When a film of tetragonal LaOF(100) on orthorhombic Ca2SnO4(010) is calculated with r2SCAN+rVV10, the ideal work of separation (W_sep) is 1.94 J/m², the minimum atom–atom distance between film and substrate is 1.99 Å and the dipole-induced potential shift at the interface is -1.51 eV.
When a film of tetragonal LaOF(100) on rhombohedral RbLaO2(10-14) is calculated with r2SCAN+rVV10, the ideal work of separation (W_sep) is 1.05 J/m², the minimum atom–atom distance between film and substrate is 2.45 Å and the dipole-induced potential shift at the interface is 0.736 eV.
We ran r2SCAN+rVV10 on a film of wurtz-stannite Cu2ZnSiS4(110) on orthorhombic Ca2Sn(101) and found that its ideal work of separation (W_sep) is 1.13 J/m², its minimum atom–atom distance between film and substrate is 2.56 Å and its dipole-induced potential shift at the interface is 0.629 eV.
When a film of orthorhombic perovskite NaMgF3(001) on trigonal CaMg2Bi2(10-11) is calculated with r2SCAN+rVV10, the ideal work of separation (W_sep) is 0.586 J/m², the minimum atom–atom distance between film and substrate is 1.96 Å and the dipole-induced potential shift at the interface is -1.04 eV.
When a film of tetragonal ZnSnP2(110) on tetragonal CdSnP2(110) is calculated with r2SCAN+rVV10, the ideal work of separation (W_sep) is 1.76 J/m², the minimum atom–atom distance between film and substrate is 2.39 Å and the dipole-induced potential shift at the interface is 0.0915 eV.
When Fm-3m NaF(100) on P63/mmc MoTe2(0001) is calculated with r2SCAN+rVV10, the ideal work of separation (W_sep) is 0.260 J/m², the minimum atom–atom distance between film and substrate is 3.31 Å and the dipole-induced potential shift at the interface is -0.00431 eV.
When a film of fcc Th(100) on tetragonal Ta2Ni(110) is calculated with r2SCAN+rVV10, the ideal work of separation (W_sep) is 3.65 J/m², the minimum atom–atom distance between film and substrate is 2.83 Å and the work function of Th minus that of Ta2Ni is -0.391 eV.
We ran r2SCAN+rVV10 on a film of body-centered tetragonal In(001) on CrB-type TaB(010), coincidence cell 2 and found that its ideal work of separation (W_sep) is 3.74 J/m², its minimum atom–atom distance between film and substrate is 2.83 Å and its work function of In minus that of TaB is -0.521 eV.
We ran r2SCAN+rVV10 on R-3c AlF3(01-12) on P2/c ScTaO4(010) and found that its ideal work of separation (W_sep) is 1.11 J/m², its minimum atom–atom distance between film and substrate is 1.91 Å and its dipole-induced potential shift at the interface is 2.54 eV.
We ran r2SCAN+rVV10 on a film of cubic DyH2(111) on cubic HfO2(111) (remark: this method failed a lab check: work of separation) and found that its ideal work of separation (W_sep) is 2.02 J/m².
We ran r2SCAN+rVV10 on Fm-3m PbSe(110) on Cmc21 Mg2PN3(100) and found that its ideal work of separation (W_sep) is 0.778 J/m², its minimum atom–atom distance between film and substrate is 2.38 Å and its dipole-induced potential shift at the interface is 1.11 eV.
We ran r2SCAN+rVV10 on the Rh(001)–CaWO4(112) (scheelite structure) interface (remark: this method failed a lab check: a work of adhesion's change between two substrates) and found that its separation work is 1.01 J/m², its work of adhesion (lesser of the work of separation and twice the metal surface energy) is 1.01 J/m² and its Young contact angle θY is 132 deg.
We ran r2SCAN+rVV10 on a film of hexagonal SrIn2P2(0001) on wolframite InNbO4(010) and found that its ideal work of separation (W_sep) is 1.27 J/m², its minimum atom–atom distance between film and substrate is 2.13 Å and its dipole-induced potential shift at the interface is 0.11 eV.
We ran r2SCAN+rVV10 on a film of tetragonal Ba2ZnN2(101) on hexagonal In2Se3(10-10) and found that its ideal work of separation (W_sep) is 1.11 J/m², its minimum atom–atom distance between film and substrate is 2.11 Å and its dipole-induced potential shift at the interface is -2.84 eV.
We ran r2SCAN+rVV10 on a film of bcc Nb(110) on cubic Na2Se(111), coincidence cell 2 (remark: this method failed a lab check: work of separation) and found that its ideal work of separation (W_sep) is 0.658 J/m².
We ran r2SCAN+rVV10 on a film of orthorhombic BaSiN2(010) on orthorhombic Sr2Ta2O7(010) and found that its ideal work of separation (W_sep) is 0.89 J/m², its minimum atom–atom distance between film and substrate is 2.83 Å and its dipole-induced potential shift at the interface is -1.29 eV.
When Im-3m Li(110) on I4/mcm W2B(101), fit 2 is calculated with r2SCAN+rVV10, the ideal work of separation (W_sep) is 2.52 J/m², the minimum atom–atom distance between film and substrate is 2.19 Å and the work function of Li minus that of W2B is -1.12 eV.
We ran r2SCAN+rVV10 on a film of cubic InP(110) on cubic CuBr(110) and found that its ideal work of adhesion is 1.05 J/m², its d_min across the interface is 2.17 Å and its dipole-induced energy shift at the interface is -0.22 eV.
When Mg(0001) on Al-ended V2AlC(0001) (211 MAX structure) is calculated with r2SCAN+rVV10, the separation work is 1.84 J/m², the work of adhesion (lesser of the work of separation and twice the metal surface energy) is 1.33 J/m², the Young contact angle θY is 0 deg and the interfacial distance is 2.47 Å.
We ran r2SCAN+rVV10 on a film of monoclinic NbSe3(001) on pyrochlore Gd2Ti2O7(110) (remark: this method failed a lab check: work of separation) and found that its ideal work of separation (W_sep) is 0.742 J/m².
We ran r2SCAN+rVV10 on a film of tetragonal HfO2(100) on cubic BP(110) and found that its ideal work of separation (W_sep) is 1.42 J/m², its minimum atom–atom distance between film and substrate is 1.39 Å and its dipole-induced potential shift at the interface is -1.65 eV.
When the Co(0001)–La2SiO5(100) (X1 oxyorthosilicate structure) interface is calculated with r2SCAN+rVV10 (remark: this method failed a lab check: a work of adhesion's change between two substrates), the separation work is 1.13 J/m², the work of adhesion (lesser of the work of separation and twice the metal surface energy) is 1.13 J/m² and the Young contact angle θY is 124 deg.
When a film of hexagonal CaAgP(10-10) on cubic PbSe(100) is calculated with r2SCAN+rVV10, the ideal work of separation (W_sep) is 1.05 J/m² and the minimum atom–atom distance between film and substrate is 2.72 Å.
When a film of hexagonal PrBr3(10-10) on hexagonal WSe2(0001) is calculated with r2SCAN+rVV10, the ideal work of separation (W_sep) is 0.18 J/m², the minimum atom–atom distance between film and substrate is 3.50 Å and the dipole-induced potential shift at the interface is -0.05 eV.
When a film of α-MoB(001) on fcc Cu(111) is calculated with r2SCAN+rVV10, the ideal work of separation (W_sep) is 3.91 J/m², the minimum atom–atom distance between film and substrate is 2.10 Å and the work function of MoB minus that of Cu is -0.238 eV.
When a film of hexagonal BeO(11-20) on tetragonal Sr4P2O(101) is calculated with r2SCAN+rVV10, the ideal work of separation (W_sep) is 0.607 J/m², the minimum atom–atom distance between film and substrate is 2.09 Å and the dipole-induced potential shift at the interface is 1.17 eV.
When a film of rhombohedral RbLuSe2(0001) on orthorhombic BaPdS2(010) is calculated with r2SCAN+rVV10, the ideal work of separation (W_sep) is 0.58 J/m², the minimum atom–atom distance between film and substrate is 3.12 Å and the dipole-induced potential shift at the interface is -1.81 eV.
We ran r2SCAN+rVV10 on a film of monoclinic Ni3Sn4(001) on cubic NaCl(100) (remark: this method failed a lab check: work of separation) and found that its ideal work of separation (W_sep) is 0.288 J/m².
When P42/mnm TiO2(110) on F-43m TiCoSb(110) is calculated with r2SCAN+rVV10, the ideal work of separation (W_sep) is 1.24 J/m², the minimum atom–atom distance between film and substrate is 1.96 Å and the dipole-induced potential shift at the interface is 0.717 eV.
When a film of cubic SrO(100) on monoclinic BiVO4(010) is calculated with r2SCAN+rVV10, the ideal work of separation (W_sep) is 0.927 J/m², the minimum atom–atom distance between film and substrate is 2.38 Å and the dipole-induced potential shift at the interface is -3.11 eV.
When a film of cubic Yb(110) on cubic ZnS(110) is calculated with r2SCAN+rVV10 (remark: this method failed a lab check: work of separation), the ideal work of separation (W_sep) is 2.02 J/m².
When a film of tetragonal AlGaAs2(100) [zincblende (110)] on monoclinic In6S7(100) is calculated with r2SCAN+rVV10, the ideal work of separation (W_sep) is 1.05 J/m², the minimum atom–atom distance between film and substrate is 2.24 Å and the dipole-induced potential shift at the interface is -0.47 eV.